r²SCAN+rVV10 run on monoclinic Na3MnPu2Se6 (C2/m, No. 12) finished: energy above the hull (EAH) = 10 meV/atom, cohesive energy (E_coh) = 4.04 eV atom⁻¹, electronic density of states at the Fermi level N(E_F) = 0.29 per eV per atom, γ_band = 8.2 mJ/(mol K²), volumetric mass density = 6.09 g cm⁻³, energy of formation including the spin-orbit interaction = -1.504 eV atom⁻¹
PBEsol run on δ′-niobium mononitride (NbN) (P63/mmc, No. 194) finished: entropy at 298.15 K = 30.76 J/(mol K) [experiment: NbN (phase not stated): standard entropy = 34.5 J/(mol K) (298 K)]
r2SCAN run on monoclinic trivanadium tetrasulfide (V3S4) (C2/m, No. 12) finished: Cv (T = 50 K) = 18.9 J/(mol K), Cv (T = 100 K) = 70.0 J/(mol K), Cv (T = 200 K) = 131.6 J/(mol K), Cv (T = 298 K) = 152.6 J/(mol K), Cv (T = 600 K) = 168.7 J/(mol K), Cv (T = 1000 K) = 172.2 J/(mol K)
r2SCAN run on YMg14Zr (Pm) finished: energy above the hull (EAH) = 34 meV/atom, cohesive energy (E_coh) = 2.10 eV atom⁻¹, electronic density of states at the Fermi level N(E_F) = 0.40 per eV per atom, γ_band = 15.2 mJ/(mol K²), volumetric mass density = 2.32 g cm⁻³
r2SCAN run on orthorhombic Sc2NiS (Cmcm, No. 63) finished: energy above the hull (EAH) = 24 meV/atom, cohesive energy (E_coh) = 5.19 eV atom⁻¹, electronic density of states at the Fermi level N(E_F) = 0.79 per eV per atom, γ_band = 7.40 mJ/(mol K²), volumetric mass density = 4.37 g cm⁻³
PBEsol+DMFT run on Nb3Cr (Fm-3m) finished: electronic heat capacity coefficient = 14.848 mJ/(mol K²)
PBEsol+DMFT run on LaTiP2 (R-3m) finished: electronic heat capacity coefficient = 6.188 mJ/(mol K²)
PBEsol+DMFT run on tetragonal Rh3PtAl4 (P4/mmm, No. 123) finished: electronic heat capacity coefficient = 9.096 mJ/(mol K²)
r2SCAN run on tetragonal BaSr5Zn4 (P4/mmm, No. 123) finished: energy above the hull (EAH) = 38 meV/atom, cohesive energy (E_coh) = 1.82 eV atom⁻¹, electronic density of states at the Fermi level N(E_F) = 0.76 per eV per atom, γ_band = 17.9 mJ/(mol K²), volumetric mass density = 3.98 g cm⁻³
r²SCAN+U run on Sr3LaMnCrO8 (Amm2) finished: Cv (T = 50 K) = 43 J/(mol K), Cv (T = 100 K) = 126 J/(mol K), Cv (T = 200 K) = 232 J/(mol K), Cv (T = 298 K) = 283 J/(mol K), Cv (T = 600 K) = 329 J/(mol K), Cv (T = 1000 K) = 342 J/(mol K)
r2SCAN run on hexagonal Sc2Cu3Si (P63/mmc, No. 194) finished: energy above the hull (EAH) = 8 meV/atom, cohesive energy (E_coh) = 4.53 eV atom⁻¹, electronic density of states at the Fermi level N(E_F) = 0.51 per eV per atom, γ_band = 7.26 mJ/(mol K²), volumetric mass density = 5.81 g cm⁻³
r2SCAN run on orthorhombic Sc3InO (Imma, No. 74) finished: energy above the hull (EAH) = 63 meV/atom, cohesive energy (E_coh) = 5.01 eV atom⁻¹, electronic density of states at the Fermi level N(E_F) = 0.46 per eV per atom, γ_band = 5.45 mJ/(mol K²), volumetric mass density = 4.92 g cm⁻³
PBEsol+DMFT run on orthorhombic Co2AlSn (Cmcm, No. 63) finished: electronic heat capacity coefficient = 22.676 mJ/(mol K²)
r²SCAN+rVV10 run on tetragonal Ba2Pd3SnSb4 (P-4m2, No. 115) finished: energy above the hull (EAH) = 84 meV/atom, cohesive energy (E_coh) = 4.00 eV atom⁻¹, electronic density of states at the Fermi level N(E_F) = 0.33 per eV per atom, γ_band = 7.9 mJ/(mol K²), volumetric mass density = 7.74 g cm⁻³, energy of formation including the spin-orbit interaction = -0.752 eV atom⁻¹
r2SCAN run on orthorhombic MgPd6In5 (Cmmm, No. 65) finished: energy above the hull (EAH) = 1 meV/atom, cohesive energy (E_coh) = 3.81 eV atom⁻¹, electronic density of states at the Fermi level N(E_F) = 0.31 per eV per atom, γ_band = 8.8 mJ/(mol K²), volumetric mass density = 9.97 g cm⁻³
r2SCAN run on cubic RuIr3 (Pm-3m, No. 221) finished: energy above the hull (EAH) = 3 meV/atom, cohesive energy (E_coh) = 6.96 eV atom⁻¹, electronic density of states at the Fermi level N(E_F) = 0.83 per eV per atom, γ_band = 7.80 mJ/(mol K²), volumetric mass density = 20.08 g cm⁻³, energy of formation including the spin-orbit interaction = -0.043 eV atom⁻¹
r2SCAN run on monoclinic NiRu3As6P2 (P2/m, No. 10) finished: energy above the hull (EAH) = 38 meV/atom, cohesive energy (E_coh) = 4.39 eV atom⁻¹, electronic density of states at the Fermi level N(E_F) = 0.39 per eV per atom, γ_band = 10.9 mJ/(mol K²), volumetric mass density = 7.51 g cm⁻³
PBEsol+DMFT run on orthorhombic CoNiInSb (Pmma, No. 51), (100)-plane biaxial strain: -3% finished: electronic heat capacity coefficient = 9.036 mJ/(mol K²)
r2SCAN run on tetragonal NbCoSi (P4/nmm, No. 129) finished: energy above the hull (EAH) = 45 meV/atom, cohesive energy (E_coh) = 5.92 eV atom⁻¹, electronic density of states at the Fermi level N(E_F) = 0.42 per eV per atom, γ_band = 2.94 mJ/(mol K²), volumetric mass density = 7.46 g cm⁻³
r2SCAN run on Rb3P6N11 (P4132) finished: Cv (T = 50 K) = 64 J/(mol K), Cv (T = 100 K) = 120 J/(mol K), Cv (T = 200 K) = 220 J/(mol K), Cv (T = 298 K) = 296 J/(mol K), Cv (T = 600 K) = 418 J/(mol K), Cv (T = 1000 K) = 464 J/(mol K)
r²SCAN+rVV10 run on HfP2S8 (P-4n2) finished: S_vib at 50 K = 35 J/(mol K), S_vib at 100 K = 97 J/(mol K), S_vib at 200 K = 210 J/(mol K), S_vib at 298 K = 296 J/(mol K), S_vib at 600 K = 471 J/(mol K), S_vib at 1000 K = 607 J/(mol K)
r2SCAN run on Pd2Ag5Au5 (C2/m) finished: energy above the hull (EAH) = 4 meV/atom, cohesive energy (E_coh) = 3.41 eV atom⁻¹, electronic density of states at the Fermi level N(E_F) = 0.25 per eV per atom, γ_band = 7.2 mJ/(mol K²), volumetric mass density = 14.21 g cm⁻³, energy of formation including the spin-orbit interaction = -0.103 eV atom⁻¹
r2SCAN run on tetragonal Sr15Ca (P4/mmm, No. 123) finished: cohesive energy (E_coh) = 1.81 eV atom⁻¹, electronic density of states at the Fermi level N(E_F) = 0.69 per eV per atom, γ_band = 26.1 mJ/(mol K²), volumetric mass density = 2.50 g cm⁻³
r2SCAN run on tetragonal Sr2TiRuO6 (I4/m, No. 87) finished: energy above the hull (EAH) = 0.0 meV/atom, cohesive energy (E_coh) = 5.93 eV atom⁻¹, electronic density of states at the Fermi level N(E_F) = 0.20 per eV per atom, γ_band = 4.7 mJ/(mol K²), volumetric mass density = 5.82 g cm⁻³
PBEsol+DMFT run on rhombohedral La2Rh3Ge (R-3m, No. 166) finished: electronic heat capacity coefficient = 7.620 mJ/(mol K²)
r²SCAN+U run on triclinic CuCoV4O12 (P1, No. 1) finished: S_vib at 50 K = 31 J/(mol K), S_vib at 100 K = 101 J/(mol K), S_vib at 200 K = 245 J/(mol K), S_vib at 298 K = 364 J/(mol K), S_vib at 600 K = 625 J/(mol K), S_vib at 1000 K = 839 J/(mol K)
r²SCAN+U run on triclinic Na3CoO3 (P-1, No. 2) finished: S_vib at 50 K = 9.1 J/(mol K), S_vib at 100 K = 40.6 J/(mol K), S_vib at 200 K = 108.5 J/(mol K), S_vib at 298 K = 163.1 J/(mol K), S_vib at 600 K = 273.0 J/(mol K), S_vib at 1000 K = 359.8 J/(mol K)
r2SCAN run on Y2IrAg (P4/mmm) finished: energy above the hull (EAH) = 22 meV/atom, cohesive energy (E_coh) = 5.18 eV atom⁻¹, electronic density of states at the Fermi level N(E_F) = 0.59 per eV per atom, γ_band = 5.60 mJ/(mol K²), volumetric mass density = 9.06 g cm⁻³, energy of formation including the spin-orbit interaction = -0.611 eV atom⁻¹
r2SCAN run on triclinic Li7Cu6O12 (P-1, No. 2) finished: energy above the hull (EAH) = 42 meV/atom, cohesive energy (E_coh) = 4.03 eV atom⁻¹, electronic density of states at the Fermi level N(E_F) = 0.17 per eV per atom, γ_band = 10.0 mJ/(mol K²), volumetric mass density = 4.06 g cm⁻³
r²SCAN+rVV10 run on amorphous Si0.77B0.23O0.31N1.05 (remark: a learned potential made the glass) finished: vibrational entropy at 300 K = 1.20 k_B per atom, ZPE = 117 meV/atom
r2SCAN run on tetragonal Zr2VSi2 (P4/mbm, No. 127) finished: energy above the hull (EAH) = 57 meV/atom, cohesive energy (E_coh) = 5.90 eV atom⁻¹, electronic density of states at the Fermi level N(E_F) = 0.55 per eV per atom, γ_band = 6.55 mJ/(mol K²), volumetric mass density = 5.62 g cm⁻³
r2SCAN run on orthorhombic MnInTiS3 (Cmcm, No. 63) finished: energy above the hull (EAH) = 97 meV/atom, cohesive energy (E_coh) = 4.28 eV atom⁻¹, electronic density of states at the Fermi level N(E_F) = 0.34 per eV per atom, γ_band = 4.86 mJ/(mol K²), volumetric mass density = 4.46 g cm⁻³